Simulation summary

NaCoScCl6 in P-31c
functional: r²SCAN+U
magnetic moment: 0.3 μB per atom